crystal; space group; method; result
YScCo2Ga10; Pmmm; PET-OMat-S (machine-learned potential); "volume of the unit cell 237.0 Å³; number of atoms in the cell 14"
C15H13F; Cc; r²SCAN+rVV10; "cell volume 1059 Å³; number of atoms in the cell 116"